Computed values

Calculations on antifluorite disodium telluride with PBEsol yield a density of 3.020 g/cm³, a mean distance to the nearest neighbour of 3.141 Å, a lattice constant a of 7.254 Å and a mean distance from the Te site to its 8 nearest neighbours of 3.141 Å. Experiment gives it a density of 2.9 g/cm³ and a = 7.329 Å (antifluorite).
With r2SCAN+U, we obtain for HgCo2O4 (Fd-3m) a density of 8.50 g/cm³ and an energy above competing phases of 54 meV/atom.
With r2SCAN, we obtain for Na4NiO4 (P42/nmc) a density of 2.53 g/cm³ and a cohesive energy of 3.51 eV/atom.
With r2SCAN, we obtain for Sm5Ge3C (P63/mcm) a density of 7.46 g/cm³, an energy above competing phases of 64 meV/atom and a states at Fermi level of 0.85 per eV per atom.
With r2SCAN, we obtain for LiSO3F (P63) a density of 1.61 g/cm³, an energy above competing phases of 37 meV/atom and a cohesive energy of 4.21 eV/atom.
Calculations on Hf6RuSn2 (P-62m) with r2SCAN yield a density of 12.40 g/cm³, an energy above competing phases of 21 meV/atom, a cohesive energy of 6.14 eV/atom and a states at Fermi level of 0.80 per eV per atom.
Calculations on TaFeP (Pnma) with PBEsol yield a density of 12.02 g/cm³ and a states at Fermi level of 0.25 per eV per atom.
With r2SCAN, we obtain for Sr3Al2Ge3 (P-62m) a density of 4.00 g/cm³, an energy above competing phases of 46 meV/atom, a cohesive energy of 3.58 eV/atom and a states at Fermi level of 0.30 per eV per atom.
With r2SCAN, we obtain for caesium pertechnetate (Pnma) a density of 4.02 g/cm³, an energy above competing phases of -155 meV/atom and a cohesive energy of 4.91 eV/atom.
Calculations on CsAuCl3 (I-42m) (without spin polarization) with r2SCAN+rVV10 yield a density of 3.99 g/cm³ and a cohesive energy of 2.95 eV/atom.
Calculations on KAg3S2 (P-3m1) with r2SCAN+rVV10 yield a density of 4.61 g/cm³, an energy above competing phases of 59 meV/atom and a cohesive energy of 3.20 eV/atom.
Calculations on Li2Al3Sn (P4/mmm) with r2SCAN yield a density of 3.30 g/cm³, an energy above competing phases of 97 meV/atom, a cohesive energy of 2.98 eV/atom and a states at Fermi level of 0.36 per eV per atom.
Calculations on PtBe4Al (F-43m) with r2SCAN yield a density of 7.24 g/cm³, an energy above competing phases of 14 meV/atom, a cohesive energy of 4.55 eV/atom and a states at Fermi level of 0.17 per eV per atom.
With PBE, we obtain for Na4MnAsCl3 (P4/nmm) a density of 2.70 g/cm³, an energy above competing phases of 10 meV/atom and a cohesive energy of 3.08 eV/atom.
Calculations on Dy2BiN (P4/nmm) with r2SCAN yield a density of 9.78 g/cm³, an energy above competing phases of 29 meV/atom and a states at Fermi level of 0.07 per eV per atom.
Calculations on NaLu2PS2 (P-3m1) with r2SCAN yield a density of 6.03 g/cm³, an energy above competing phases of 8 meV/atom and a cohesive energy of 5.17 eV/atom.